Formula, Symmetry, System, measured, Method, Remark, Result
monoclinic ScSeS, No. 12, -, -, r2SCAN with spin–orbit coupling, "The undoped crystal's own electrons and holes change the coefficient by 10 μV/K or more up to 10¹⁹ per cm³ at 600 K and up to 10²⁰ at 900 K, and the second set's often at heavier doping and lower temperature too. Those values hang on the gap, and on giving electrons and holes the same relaxation time. r2SCAN usually makes a gap too narrow. HSE06 gives these bands a gap of 0.89 eV", undoped electrical conductivity over relaxation time at room temperature 0.0025 ×10¹⁸ per Ω m s; undoped electrical conductivity over relaxation time at 600 K 0.24 ×10¹⁸ per Ω m s; undoped electrical conductivity over relaxation time at 900 K 1.5 ×10¹⁸ per Ω m s
Xe, Im-3m, at 4 GPa, "Xe (solid, Fm-3m) at ambient pressure: exciton binding energy = 1 eV (Γ(3/2) exciton series, VUV absorption exciton series), refractive index = 1.485 (at 589 nm, 80 K)", HSE06+BSE, -, Eb (lowest direct exciton) 0.603 eV; energy of the first bright exciton 7.017 eV; real part of the complex refractive index at 589 nm with excitonic effects 1.880
rhombohedral CrNaSeS, No. 160, temp. 300 K, -, r2SCAN meta-GGA, -, median phonon MFP for thermal transport 20 nm; thermal-conductivity-weighted median phonon group velocity 2.6 km/s; median relaxation time of heat-carrying phonons 7.3 ps
triclinic Ta₆Ba₁₁S₂₆, No. 1, -, -, r2SCAN+rVV10, -, stiffness coefficient c11 66.6 GPa; stiffness coefficient c12 27.3 GPa; stiffness coefficient c13 22.4 GPa; stiffness coefficient c22 57.4 GPa; stiffness coefficient c23 28.1 GPa; stiffness coefficient c33 101 GPa